Formula & Space group & Theory & Fermi-level DOS projected onto Pt 5d orbitals (per eV per Pt atom) & Fermi-level DOS projected onto Ge 4s orbitals (per eV per Ge atom) & Fermi-level DOS projected onto Ge 4p orbitals (per eV per Ge atom) \\
\hline
Pt2Ge & I4/mmm, #139 & r²SCAN & 0.19 & 0.052 & 0.21 \\